First-principles data

We ran r²SCAN+rVV10 on F6Hg2Ta (P-31c) and found that its volume of the unit cell is 290.0 Å³ and its number of atoms in the cell is 18. When N3Pb2Sc4 (P-3m1) is calculated with DFT-r2SCAN, the unit cell volume is 150.0 Å³ and the number of atoms in the cell is 9. We ran PET-OMat-S (machine-learned potential) on CoInNi2Sb (P3m1) and found that its volume of the unit cell (5 atoms) is 78.55 Å³. We ran DFT-PBE on CN3Nb4 (Pmm2) and found that its unit cell volume is 173.2 Å³ and its number of atoms in the cell is 16. We ran DFT-PBE on TaMo3As4 (P-6m2) and found that its unit cell volume (8 atoms) is 133.5 Å³. When potassium monoferrite (I-42d) is calculated with r²SCAN+rVV10, the cell volume (16 atoms) is 244.6 Å³. We ran DFT-r2SCAN on Cu6Ni (P-1) and found that its unit cell volume is 78.80 Å³, its number of atoms in the cell is 7 and its volume per atom is 11.26 Å³. When gallium(III) antimonide is calculated with PET-OMat-S+D3(BJ) (machine-learned potential), the volume of the conventional unit cell is 230.3 Å³ and the number of atoms in the cell is 8. When Pb2SeTe (Pmmn) is calculated with DFT-r2SCAN, the conventional cell volume (8 atoms) is 257.3 Å³. When GeSi3 (P-4m2) is calculated with DFT-PBEsol, the cell volume is 82.45 Å³ and the number of atoms in the cell is 4. We ran DFT (LDA) on O9ReW2 (P-3m1) and found that its cell volume V is 160.2 Å³ and its number of formula units Z is 1. When AuNa2 (I4/mcm) is calculated with AM05, the unit-cell volume (Z = 4) is 299.7 Å³ and the volume per atom is 24.97 Å³. We ran DFT-PBEsol on NbSi4Ti3 (Pmm2) and found that its conventional cell volume is 118.8 Å³ and its number of atoms in the cell is 8. When Pd (Fm-3m) is calculated with optB88-vdW, the cell volume V is 61.14 Å³, the number of atoms in the cell is 4 and the volume per atom is 15.29 Å³. We ran optB86b-vdW on AlNSc2 (P63/mmc) and found that its cell volume V is 128.3 Å³, its number of formula units Z is 2 and its volume per atom is 16.03 Å³. We ran DFT-r2SCAN on Hf14O32ReZr (P1) and found that its unit cell volume (48 atoms) is 554.4 Å³ and its volume per atom is 11.55 Å³. We ran DFT-r2SCAN on Hf3Ni12Sn (P4/mmm) and found that its unit cell volume (16 atoms) is 201.1 Å³. When SrMgP2O7 (P21/c) is calculated with DFT-r2SCAN, the volume of the conventional unit cell (Z = 4) is 561.0 Å³. We ran DFT-r2SCAN on CrO2Pd (C2/m) and found that its unit cell volume is 89.76 Å³ and its number of atoms in the cell is 8. We ran PET-MAD-S 1.6+D3(BJ) (machine-learned potential) on AgAlCd2Te4 (I-42m) and found that its volume of the unit cell is 516.1 Å³ and its number of formula units Z is 2. We ran DFT-PBEsol on CsHgKTe (F-43m) and found that its volume of the unit cell is 621.0 Å³ and its number of atoms in the cell is 16. We ran r²SCAN+rVV10 on Cs2O25S8 (P1) and found that its unit cell volume (35 atoms) is 543.5 Å³. We ran DFT-PBEsol on ZnHgSTe (P3m1) and found that its unit cell volume is 106.2 Å³, its number of formula units Z is 1 and its volume per atom is 26.55 Å³. When berlinite (aluminum orthophosphate) is calculated with r²SCAN+rVV10, the volume of the unit cell is 225.0 Å³, the number of atoms in the cell is 18 and the volume per atom is 12.50 Å³.